Co2 Ga2 Ge1 [P-3m1] | r2SCAN | cell volume V: 66.40 Å³ | number of atoms in the cell: 5 | volume per atom: 13.28 Å³
Nb1 P2 Ta1 [Imm2] | PET-MAD-S 1.6 (machine-learned potential) | cell volume V (8 atoms): 126.8 Å³